Computed values

[DFT-r2SCAN] Gd7O12 [R-3], at 600 K: frequency at 50% cumulative lattice thermal conductivity for 100 nm grains = 52 1/cm, frequency at 90% cumulative lattice thermal conductivity for 100 nm grains = 148 1/cm
[DFT-r2SCAN] Y6IrO12 [#148], at T = 600 K: frequency at 50% cumulative lattice thermal conductivity for 100 nm grains = 71 1/cm, frequency at 90% cumulative lattice thermal conductivity for 100 nm grains = 235 1/cm
[DFT-r2SCAN] Y2SiO4S [#57], at T = 300 K: frequency at 50% cumulative lattice thermal conductivity for 100 nm grains = 88 1/cm, frequency at 90% cumulative lattice thermal conductivity for 100 nm grains = 273 1/cm
[DFT-r2SCAN] pyrochlore Y2Pt2O7, at T = 600 K: frequency at 50% cumulative lattice thermal conductivity for 100 nm grains = 81 1/cm, frequency at 90% cumulative lattice thermal conductivity for 100 nm grains = 194 1/cm
[DFT-r2SCAN] LaSbO4 [C2/c], at 600 K: frequency at 50% cumulative lattice thermal conductivity for 100 nm grains = 78 1/cm, frequency at 90% cumulative lattice thermal conductivity for 100 nm grains = 346 1/cm
[r2SCAN+rVV10] ZrNBr [#166], at T = 300 K: frequency at 50% cumulative lattice thermal conductivity for 100 nm grains = 94 1/cm, frequency at 90% cumulative lattice thermal conductivity for 100 nm grains = 203 1/cm
[r2SCAN+rVV10] In5P3S3 [#25], at T = 600 K: frequency at 50% cumulative lattice thermal conductivity for 100 nm grains = 50 1/cm, frequency at 90% cumulative lattice thermal conductivity for 100 nm grains = 126 1/cm
[r2SCAN+rVV10] BaZnTiSe4 [#125], at T = 600 K: frequency at 50% cumulative lattice thermal conductivity for 100 nm grains = 40 1/cm, frequency at 90% cumulative lattice thermal conductivity for 100 nm grains = 103 1/cm
[r2SCAN+rVV10] K2AgSb [Cmcm], at 300 K: frequency at 50% cumulative lattice thermal conductivity for 100 nm grains = 33 1/cm, frequency at 90% cumulative lattice thermal conductivity for 100 nm grains = 105 1/cm
[DFT-r2SCAN] ThAgPO [#129], at T = 300 K (remark: These force constants put the top of the spectrum at 499 cm⁻¹, where frozen waves give 563, so the fit is doubtful): frequency at 50% cumulative lattice thermal conductivity for 100 nm grains = 88 1/cm, frequency at 90% cumulative lattice thermal conductivity for 100 nm grains = 341 1/cm
[r2SCAN+U] clinopyroxene CaNiGe2O6, at T = 600 K: frequency at 50% cumulative lattice thermal conductivity for 100 nm grains = 83 1/cm, frequency at 90% cumulative lattice thermal conductivity for 100 nm grains = 240 1/cm
[r2SCAN+rVV10] CrTeSe4 [#10], at T = 600 K: frequency at 50% cumulative lattice thermal conductivity for 100 nm grains = 57 1/cm, frequency at 90% cumulative lattice thermal conductivity for 100 nm grains = 116 1/cm
[r2SCAN+U] Ba5Y8Mn4O21 [#87], at T = 600 K: frequency at 50% cumulative lattice thermal conductivity for 100 nm grains = 53 1/cm, frequency at 90% cumulative lattice thermal conductivity for 100 nm grains = 276 1/cm
[DFT-r2SCAN] GaAlS3 [Cc], at 300 K: frequency at 50% cumulative lattice thermal conductivity for 100 nm grains = 65 1/cm, frequency at 90% cumulative lattice thermal conductivity for 100 nm grains = 139 1/cm
[r2SCAN+rVV10] YbBr2 [#61], at T = 300 K: frequency at 50% cumulative lattice thermal conductivity for 100 nm grains = 32 1/cm, frequency at 90% cumulative lattice thermal conductivity for 100 nm grains = 98 1/cm
[DFT-r2SCAN] Cu2MgSnSe4 [P-42m], at 300 K: frequency at 50% cumulative lattice thermal conductivity for 100 nm grains = 46 1/cm, frequency at 90% cumulative lattice thermal conductivity for 100 nm grains = 84 1/cm
[DFT-r2SCAN] YCrS3 [#62], at T = 600 K: frequency at 50% cumulative lattice thermal conductivity for 100 nm grains = 74 1/cm, frequency at 90% cumulative lattice thermal conductivity for 100 nm grains = 245 1/cm
[DFT-r2SCAN] Sr2CuO2F2 [#139], at T = 300 K: frequency at 50% cumulative lattice thermal conductivity for 100 nm grains = 107 1/cm, frequency at 90% cumulative lattice thermal conductivity for 100 nm grains = 277 1/cm
[DFT-r2SCAN] K4Al3Si3O12Cl [#218], at T = 300 K: frequency at 50% cumulative lattice thermal conductivity for 100 nm grains = 80 1/cm, frequency at 90% cumulative lattice thermal conductivity for 100 nm grains = 457 1/cm
[DFT-r2SCAN] ZnTiNb2O8 [P2], at 300 K: frequency at 50% cumulative lattice thermal conductivity for 100 nm grains = 83 1/cm, frequency at 90% cumulative lattice thermal conductivity for 100 nm grains = 276 1/cm
[DFT-r2SCAN] AgBiOF2 [Cmcm], at 300 K: frequency at 50% cumulative lattice thermal conductivity for 100 nm grains = 54 1/cm, frequency at 90% cumulative lattice thermal conductivity for 100 nm grains = 242 1/cm
[DFT-r2SCAN] Sr3IrO6 [#148], at T = 300 K: frequency at 50% cumulative lattice thermal conductivity for 100 nm grains = 56 1/cm, frequency at 90% cumulative lattice thermal conductivity for 100 nm grains = 142 1/cm
[DFT-r2SCAN] CuCd2(PO4)2 [#2], at T = 300 K: frequency at 50% cumulative lattice thermal conductivity for 100 nm grains = 60 1/cm, frequency at 90% cumulative lattice thermal conductivity for 100 nm grains = 189 1/cm
[DFT-r2SCAN] T′-Pr2CuO4 [#139], at T = 600 K: frequency at 50% cumulative lattice thermal conductivity for 100 nm grains = 111 1/cm, frequency at 90% cumulative lattice thermal conductivity for 100 nm grains = 422 1/cm